{"compound": "Y5Sn3S", "space_group": "P63/mcm", "method": "r²SCAN", "electric field gradient V_zz at Sn [×10²¹ V/m²]": 11.1, "electric field gradient asymmetry η at the tin nucleus": 0.02, "electric field gradient V_zz at S [×10²¹ V/m²]": -1.48, "electric field gradient asymmetry η at the sulfur nucleus": 0.00, "magnitude of the S quadrupole coupling constant [MHz]": 2.48, "max. NQR freq. (S) [MHz]": 1.24}
{"compound": "SrTcBr₆", "space_group": "C2/m, monoclinic", "method": "r²SCAN+rVV10", "electric field gradient V_zz at Sr [×10²¹ V/m²]": -5.42, "electric field gradient asymmetry η at the strontium nucleus": 0.31, "magnitude of the Sr quadrupole coupling constant [MHz]": 39.9, "max. NQR freq. (Sr) [MHz]": 6.60, "electric field gradient V_zz at Tc [×10²¹ V/m²]": -0.73, "electric field gradient asymmetry η at the technetium nucleus": 0.92}
{"compound": "CsRb₂Ge₂I₇", "space_group": "C2/m, monoclinic", "method": "r²SCAN+rVV10", "electric field gradient V_zz at Cs [×10²¹ V/m²]": 1.54, "electric field gradient asymmetry η at the cesium nucleus": 0.24, "magnitude of the Cs quadrupole coupling constant [MHz]": 0.128, "max. NQR freq. (Cs) [MHz]": 0.027, "electric field gradient V_zz at Rb [×10²¹ V/m²]": -1.14, "electric field gradient asymmetry η at the rubidium nucleus": 0.10}